When Ba8RhPd5 (I-4) is calculated with r²SCAN, the ρλ along the worst axis is 35.6 ×10⁻¹⁶ Ω m².
We ran r²SCAN on zinc blende ZnTe (+4.5% shear strain between [001] and [110]) and found that its average distance from each atom to its closest neighbor is 2.628 Å, its minimum first-shell coordination distance d_min of Te is 2.628 Å and its d_max from Te to its first coordination shell is 2.669 Å.